First-principles data

Crystal, Symmetry, Case, Functional, Median velocity of phonons carrying heat along the worst-conducting direction [km/s], Median lifetime of heat-carrying phonons along the direction of lowest thermal conductivity [ps]
YPSe3S, P-1, at 300 K, r²SCAN+rVV10, 1.1, 29